Within VASP (PBEsol with hybrid band edges), magnesium-doped AlN with a dopant concentration of 10^16 cm⁻³, grown at 1400 °C with anion share 0.77 and a hydrogen partial pressure of 10^−5 bar (remark: hydrogen from H2 or its compound with the anion, whichever gives it the lower chemical potential) is found to have an acceptor ionisation energy of 1.22 eV. Ga-doped Si (10^19.8 cm⁻³) grown at 1125 °C was studied in HSE (25% exact exchange in Si, 33% in Ge), where its acceptor ionisation energy equals 0.0513 eV. CuGaSe2 with 40% CuGaS2, doped with 10^20.7 cm⁻³ Zn, grown at 950 °C with anion share 1 and copper share 1 was studied in VASP (PBEsol), where its acceptor ionisation energy equals 0.0585 eV and its supersaturation (μ − μ_sat) equals -0.243 eV. Within VASP (PBEsol with hybrid band edges), Ga-doped 4H-SiC (10^20 cm⁻³) grown at 2150 °C with an anion share of 0.8 is found to have an acceptor ionisation energy of 0.454 eV, a log₁₀(solubility/cm⁻³) of 19.26 and a supersaturation (μ − μ_sat) of 0.574 eV. WSe₂ grown at 1100 °C (anion share 0.1) with Ti at a doping level of 10^18 cm⁻³ was studied in VASP (PBEsol), where its acceptor ionisation energy equals 0.195 eV, its log₁₀(solubility/cm⁻³) equals 19.67 and its supersaturation (μ − μ_sat) equals -0.564 eV. Within VASP (PBEsol), lithium-doped Cu₂O with a dopant concentration of 10^18 cm⁻³, annealed at 400 °C after growth at 1100 °C, an anion share of 0 and a hydrogen partial pressure of 10^−2 bar (remark: hydrogen from H2 or its compound with the anion, whichever gives it the lower chemical potential) is found to have an acceptor ionisation energy of 0.145 eV and a log₁₀(solubility/cm⁻³) of 21.45. Be-doped 4H-SiC (10^19.5 cm⁻³) grown at 1925 °C with an anion share of 1 was studied in VASP (PBEsol), where its acceptor ionisation energy equals 0.293 eV and its supersaturation (μ − μ_sat) equals 0.264 eV.